DFT results

PtTi2SiGe (Cmmm) by r²SCAN+SOC (remark: doubtful: it includes the strain energy of another functional's geometry) → energy relative to the Pmc21 ordering 6.086 meV/atom